Computed values

We ran r2SCAN+rVV10 on AgYP2S6 (space group P-31c, no. 163) and found that its entropy of lattice vibrations at 50 K is 50 J/(mol K), its entropy of lattice vibrations at 100 K is 116 J/(mol K), its entropy of lattice vibrations at 200 K is 225 J/(mol K), its entropy of lattice vibrations at 298 K is 305 J/(mol K), its entropy of lattice vibrations at 600 K is 465 J/(mol K) and its entropy of lattice vibrations at 1000 K is 589 J/(mol K).
We ran r2SCAN+rVV10 on amorphous La46Hf38Si16 oxynitride with 6% N (remark: a learned potential made the glass) and found that its phonon entropy Sph (T = 300 K) is 2.66 k_B per atom and its zero-point energy is 65.8 meV atom⁻¹.
When AgPd2Te6 (space group C2/m) is calculated with r2SCAN+rVV10, the E above hull is 82 meV atom⁻¹, the energy of cohesion is 3.17 eV per atom, the total density of states (TDOS) at EF is 0.44 per eV per atom, the unenhanced Sommerfeld coefficient γ is 9.36 mJ/(mol K²), the theoretical density is 7.22 g/cm³ and the DFT+SOC formation energy is -0.163 eV per atom.
We ran PBEsol+DMFT on AgTi (space group P4/mmm, no. 123) and found that its Sommerfeld coefficient γ is 8.556 mJ/(mol K²).
We ran r2SCAN on SnGaRu2Sc4 (space group R-3m, no. 166) and found that its E above hull is 93 meV atom⁻¹, its energy of cohesion is 4.95 eV per atom, its total density of states (TDOS) at EF is 0.46 per eV per atom, its unenhanced Sommerfeld coefficient γ is 8.64 mJ/(mol K²), its theoretical density is 6.51 g/cm³ and its DFT+SOC formation energy is -0.602 eV per atom.
When AlCrMn2 (space group P4/mmm, no. 123) is calculated with r2SCAN, the E above hull is 46 meV atom⁻¹, the energy of cohesion is 3.51 eV per atom, the total density of states (TDOS) at EF is 0.72 per eV per atom, the unenhanced Sommerfeld coefficient γ is 6.76 mJ/(mol K²) and the theoretical density is 5.48 g/cm³.
When Sr3Li4Ge2N6 (space group C2/m, no. 12) is calculated with r2SCAN, the entropy of lattice vibrations at 50 K is 22 J/(mol K), the entropy of lattice vibrations at 100 K is 80 J/(mol K), the entropy of lattice vibrations at 200 K is 200 J/(mol K), the entropy of lattice vibrations at 298 K is 303 J/(mol K), the entropy of lattice vibrations at 600 K is 528 J/(mol K) and the entropy of lattice vibrations at 1000 K is 711 J/(mol K).
When Mn3BaO6 (space group C2/m, no. 12) is calculated with r2SCAN, the E above hull is 49 meV atom⁻¹, the energy of cohesion is 5.18 eV per atom, the total density of states (TDOS) at EF is 0.15 per eV per atom, the unenhanced Sommerfeld coefficient γ is 3.5 mJ/(mol K²) and the theoretical density is 5.76 g/cm³.
We ran r2SCAN+rVV10 on In2BaTe2S2 (space group Cccm, no. 66) and found that its entropy of lattice vibrations at 50 K is 56.0 J/(mol K), its entropy of lattice vibrations at 100 K is 127.4 J/(mol K), its entropy of lattice vibrations at 200 K is 227.5 J/(mol K), its entropy of lattice vibrations at 298 K is 292.6 J/(mol K), its entropy of lattice vibrations at 600 K is 411.6 J/(mol K) and its entropy of lattice vibrations at 1000 K is 500.5 J/(mol K).
We ran r2SCAN, harmonic on AlIn2N3 (space group Cmc2_1, no. 36) and found that its r2SCAN first phonon gap ω_top/ω_bottom (no gap = 1) is 1.3, its zero-point energy (r2SCAN) is 73.9 meV atom⁻¹ and its phonon entropy at 298 K calculated with r2SCAN is 108.6 J/(mol K).
When chalcopyrite MgSiP2 is calculated with PBEsol, the coefficient of linear expansion at 300 K averaged over the three principal axes is 1.674 ×10⁻⁶ K⁻¹, the Grüneisen γ(300 K) is 0.222, the heat capacity Cp at 300 K is 83.44 J/(mol K) and the entropy at 298.15 K is 92.04 J/(mol K).
When the (10-10) FeSc6Se2 surface (space group P-62m, no. 189) (12.7 Å thin film) is calculated with PBEsol+DMFT, the Sommerfeld coefficient γ is 20.637 mJ/(mol K²).
When Zn6Fe6Sc (space group Immm, no. 71) is calculated with r2SCAN, the E above hull is 128 meV atom⁻¹, the energy of cohesion is 3.15 eV per atom, the total density of states (TDOS) at EF is 0.77 per eV per atom, the unenhanced Sommerfeld coefficient γ is 23.5 mJ/(mol K²) and the theoretical density is 7.17 g/cm³.
We ran r2SCAN+rVV10, harmonic, at constant volume on HfSc2MgTe6 (space group P-31m, no. 162) and found that its Cv (r2SCAN, harmonic, T = 298 K) is 240 J/(mol K).
We ran PET-MAD, harmonic, at constant volume, on a structure that the potential relaxed and DFT didn't on BiGa3O6 (space group Cmc21) and found that its MLIP harmonic CV(298 K) is 191 J/(mol K).
We ran r2SCAN on Sn4Zn3PdBa2 (space group P-4m2, no. 115) and found that its E above hull is 51 meV atom⁻¹, its energy of cohesion is 3.08 eV per atom, its total density of states (TDOS) at EF is 0.41 per eV per atom, its unenhanced Sommerfeld coefficient γ is 9.6 mJ/(mol K²), its theoretical density is 6.90 g/cm³ and its DFT+SOC formation energy is -0.516 eV per atom.